Computed values

formula & space group & case & theory & remark & result \\
\hline
ZrPd$_{14}$Ag & P4/mmm & - & r2SCAN meta-GGA & - & interband ε2 (0.5 eV) 98; interband ε2 (0.75 eV) 67; interband ε2 (1 eV) 50; interband ε2 (1.25 eV) 39; interband ε2 (1.5 eV) 32; interband ε2 (2 eV) 19 \\
AlBAs2 & P-4m2 & +1% biaxial strain in the (001) plane & PET-OMAD-S+D3(BJ) (machine-learned potential) & - & mean lattice thermal conductivity at 300 K 75.02 W/(m K); lattice thermal conductivity across the c axis at 300 K 82.67 W/(m K); lattice thermal conductivity along the c axis at 300 K 59.71 W/(m K); mean lattice thermal conductivity at 300 K with a single isotope of each element 76.03 W/(m K) \\
ZnCrRhO$_{4}$ & Imma & - & r2SCAN+U & - & hole mass (along c) 1.7 m_e; hole mass (along b) 1.8 m_e; hole mass (along a) 3.4 m_e \\
LuCu4Al8 & I4/mmm & - & r2SCAN meta-GGA & - & unscreened plasma energy of free electrons 4.49 eV; least unscreened plasma energy over polarisations 4.42 eV; lowest plasmon 16.57 eV; plasmonic quality −ε1/ε2 at 633 nm 0.16; sunlight absorbed by an opaque piece 32 %; daylight through a 10 nm film 12 % \\
YInS$_{3}$ & R$\bar{3}$ & - & r2SCAN meta-GGA & - & distance to the next valence band 0.00 eV \\
Cs2PdO2 & Immm & - & DFT (PBEsol) & - & transverse speed of sound in a polycrystal 1.906 km/s; elastic Debye temperature 235.4 K \\
Pr$_{3}$OsSi & Fmmm & - & r2SCAN meta-GGA & - & energy of formation -0.26 eV/atom \\
MgGaON & Pca2$_{1}$ & - & r2SCAN meta-GGA & - & energy of formation -1.68 eV/atom \\
Cmce CoGe$_{2}$(111)/Pmc2$_{1}$ ScAlN$_{2}$(100) [wurtzite (11-20)] interface & - & - & r2SCAN+rVV10 & this method failed a lab check: work of separation & work of separation 1.82 J/m² \\
LiVO(PO4) & P-1 & - & r2SCAN+U & - & mean field temperature 10 K; Curie Weiss temperature 4.3 K \\
Pb$_{4}$SnSe$_{2}$Te$_{3}$ & Imm2 & biaxial ε$_{∥}$ = +3%, (010) plane & WC & - & mean electron mass 0.15 m_e \\
Sc$_{3}$Au$_{2}$Al$_{3}$ & P$\bar{6}$2m & - & r2SCAN meta-GGA & - & unscreened plasma energy of free electrons 4.13 eV; least unscreened plasma energy over polarisations 3.01 eV; lowest plasmon 13.59 eV; plasmonic quality −ε1/ε2 at 633 nm 0.20; sunlight absorbed by an opaque piece 37 %; daylight through a 10 nm film 25 % \\
Ni$_{2}$Ge$_{3}$O$_{8}$ & C2/m & absolute temperature 600 K & r2SCAN+U & - & lattice thermal conductivity 8.4 W/(m K); isotopically pure lattice thermal conductivity 8.5 W/(m K); lattice thermal conductivity in 100 nm grains 5.6 W/(m K); lattice thermal diffusivity 2.3 mm²/s; isochoric heat capacity 3.69 MJ/(m³ K); heat capacity weighted anharmonic linewidth percent of frequency 3.1 \\
Li$_{6}$OsO$_{6}$ & R$\bar{3}$ & - & r2SCAN shifted to the HSE06 gap & - & refractive index at 589 nm (across c) 1.15; refractive index at 589 nm (along c) 1.71 \\
MnIn2F8 & C2/m & at 300 K & r2SCAN+U & - & lattice thermal conductivity 2.5 W/(m K); isotopically pure lattice thermal conductivity 2.5 W/(m K); lattice thermal conductivity in 100 nm grains 2.2 W/(m K); lattice thermal diffusivity 0.94 mm²/s; isochoric heat capacity 2.65 MJ/(m³ K); heat capacity weighted anharmonic linewidth percent of frequency 5.4 \\
TaNbN$_{3}$ & Pmmn & - & r2SCAN meta-GGA & - & computed band gap 0.00 eV \\
C$_{16}$H$_{14}$K$_{2}$N$_{6}$O$_{5}$ & C2 & conduction electrons & r2SCAN+SOC & The electrons are so heavy that they may hop rather than move in bands, which the calculation assumes & Seebeck coefficient at 900 K (doping 1e+18 per cm³) -705 μV/K; Seebeck coefficient at 900 K (doping 1e+19 per cm³) -506 μV/K; Seebeck coefficient at 900 K (doping 1e+20 per cm³) -308 μV/K; Seebeck coefficient at 900 K (doping 1e+21 per cm³) -106 μV/K \\
Pr(ClO3)3·2H2O & P212121 & - & r2SCAN+rVV10 & - & mean electron mass 8.40 m_e \\
NaCaYCl6 & P-31c & - & r2SCAN+rVV10 & - & nearest neighbours (Y–Cl) 2.64 Å; nearest neighbours (Ca–Cl) 2.72 Å; nearest neighbours (Na–Cl) 2.83 Å \\
MgHg$_{4}$SeTe$_{4}$ & Imm2 & - & DFT (PBEsol) & - & volume 32.9 Å³/atom \\
Hf$_{4}$Zn$_{3}$Ga & Pmm2 & - & r2SCAN meta-GGA & - & energy of formation -0.31 eV/atom \\
CaAgCdSi$_{2}$ & I$\bar{4}$m2 & - & HSE06 hybrid DFT & - & lowest optical phonon at the zone centre (negative if imaginary) 82.45 cm⁻¹ \\
PtSi$_{4}$C$_{4}$Sn & P3m1 & biaxial ε$_{∥}$ = +1.5%, (11$\bar{2}$0) plane & r2SCAN meta-GGA & - & lowest optical phonon at the zone centre (negative if imaginary) 55.07 cm⁻¹ \\
KCeAuSe3 & Cmcm & - & r2SCAN meta-GGA & - & r2SCAN gap without the coupling 0.70 eV \\